Simulation summary

At the r²SCAN level, NbOCl3·H2O (space group P21/m) shows a conventional cell volume of 304.8 Å³, a number of formula units Z of 2 and a volume per atom of 19.05 Å³. At the optB88-vdW level, AgCuF2 (space group P4/mmm) shows a conventional cell volume of 55.93 Å³ and a number of formula units Z of 1. At the GGA-PBE level, MnCoCuAl (space group P4mm) (remark: not the ground state) shows a conventional cell volume of 50.45 Å³ and a number of atoms in the cell of 4. At the PBE+D3(BJ) level, ordered InP0.25As0.25Sb0.5 (space group I-4) shows a conventional cell volume (16 atoms) of 500.4 Å³.